Calculated properties

With DFT-HSE06, we obtain for Bi2PbS4 (No. 74) a calculated band-gap energy of 0.5 eV.
With PET-OMAD-S (machine-learned potential), we obtain for CsCl-type CsBr (Pm-3m) (at 8 GPa) a volume per atom of 29 Å³/atom.